Computed values

| Crystal | Symmetry | Functional | Zr-4d N(EF) per eV per Zr atom | Co-3d N(EF) per eV per Co atom | Si-3p N(EF) per eV per Si atom |
|---|---|---|---|---|---|
| CoZr2Si | #38 | r2SCAN meta-GGA | 0.84 | 0.57 | 0.16 |